Computed values

We ran r²SCAN+U on TmMn2O5 [Pbam] (remark: 4f moments left out) and found that its magnetic moment is 0.00 μB per formula unit.